Computed values

ZrOsSi [Pnma] by HSE06 + SOC → undoped Seebeck coefficient with scattering by density of states (300 K) 116 μV/K, undoped Seebeck coefficient with scattering by density of states (600 K) 86 μV/K, undoped Seebeck coefficient with scattering by density of states (900 K) 59 μV/K
CaZn2Sb2 [P-3m1, trigonal] by HSE06 + SOC → undoped Seebeck coefficient with scattering by density of states (600 K) 68 μV/K, undoped Seebeck coefficient with scattering by density of states (900 K) 64 μV/K
stannite Cu2CdSiTe4 by HSE06 + SOC → undoped Seebeck coefficient with scattering by density of states (600 K) -523 μV/K, undoped Seebeck coefficient with scattering by density of states (900 K) -364 μV/K
Ag3TaTe4 [P-43m, cubic] by HSE06 + SOC → undoped Seebeck coefficient with scattering by density of states (900 K) 868 μV/K